| formula | space group | functional | result |
|---|---|---|---|
| Mn6Ge | P-1 | DFT-r2SCAN | cell volume V 100.7 Å³; number of atoms in the cell 7 |
| MgO10Sr4Ti3 | No. 119 | CHGNet 0.3.0 (machine-learned potential) | unit cell volume (Z = 2) 490.2 Å³ |
| AlLaLi2O4 | No. 152 | DFT-HSE06 | volume of the unit cell (Z = 3) 272.4 Å³; volume per atom 11.35 Å³ |
| Sc2Si4O11 | P-1 | r2SCAN+D3(BJ) | cell volume V 242.7 Å³; number of formula units Z 1; volume per atom 14.28 Å³ |
| C49 Ge2Hf | - | DFT-r2SCAN | unit cell volume 213.6 Å³; number of formula units Z 4 |
| Ca3O12Si3W2 | No. 230 | r2SCAN+U | conventional cell volume (160 atoms) 1862 Å³; volume per atom 11.64 Å³ |
| CoSb3 skutterudite | - | DFT-r2SCAN | cell volume V (32 atoms) 742.7 Å³; volume per atom 23.21 Å³ |
| InNb3Zn2 | No. 123 | DFT-r2SCAN | volume of the conventional unit cell 102.2 Å³; number of formula units Z 1 |
| Au3NTi2 | No. 164 | DFT-r2SCAN | cell volume (6 atoms) 89.28 Å³ |
| AgNbO3 | R3c | DFT-r2SCAN | unit cell volume (hexagonal axes, 30 atoms) 368.1 Å³ |
| CdAlSbTe | Pmn21 | r2SCAN+rVV10 | unit cell volume 506.4 Å³; number of atoms in the cell 16 |
| stannite Cu2HgSiTe4 | - | DFT-r2SCAN | volume of the conventional unit cell (16 atoms) 448.2 Å³ |
| SSeZn2 | No. 156 | DFT-PBEsol | unit cell volume 83.04 Å³; number of formula units Z 1 |
| Al5As2PSe3 | No. 25 | DFT-r2SCAN | unit cell volume 259.5 Å³; number of atoms in the cell 11; volume per atom 23.59 Å³ |
| CdO | P63/m | DFT-HSE06 | cell volume V 239.2 Å³; number of atoms in the cell 12; volume per atom 19.93 Å³ |
| AuIn4 | No. 68 | DFT-PBEsol | unit cell volume 484.0 Å³; number of atoms in the cell 20 |
| w-BN | No. 186 | DFT-PBEsol | cell volume V 23.53 Å³; number of formula units Z 2 |
| Au2MgGeS4 | Pmn21 | DFT-r2SCAN | cell volume (Z = 2) 360.6 Å³; volume per atom 22.53 Å³ |
| InNV2 | No. 166 | DFT-r2SCAN | volume of the unit cell (hexagonal axes) 157.6 Å³; number of formula units Z 3 |
| BaO6Ru2Sr | No. 123 | DFT-r2SCAN | unit-cell volume 125.7 Å³; number of formula units Z 1 |
| Co4MnPd4 | No. 139 | MACE-MPA-0 (machine-learned potential) | unit cell volume 243.5 Å³; number of atoms in the cell 18 |
| InS | I4/mcm | DFT-PBEsol | unit cell volume 385.3 Å³; number of atoms in the cell 16 |
| Au2MgSc3 | No. 123 | r2SCAN+SOC | unit-cell volume (Z = 1) 123.1 Å³ |
| BaCu(CO3)F2 | P63/m | r2SCAN+rVV10 | conventional cell volume (Z = 2) 193.9 Å³; volume per atom 12.12 Å³ |